Calculated properties

At the LDA level, ZnFeMnMo in F-43m, #216 ((001) biaxial strain, ε = -4.5%) (remark: doubtful) shows a mean atomic volume of 11.6 Å³ per atom.
According to r2SCAN+rVV10 and r2SCAN, anhydrous ammonia in P213, #198 has an electron Fröhlich coupling constant of 1.40, a conduction-band polaron binding energy of 108 meV, an effective mass of the electron polaron of 0.65 m_0, a Fröhlich electron-phonon coupling parameter for holes of 4.31, a binding energy E_pol of a hole polaron of 347 meV and a hole-polaron mass m_pol of 14 m_0.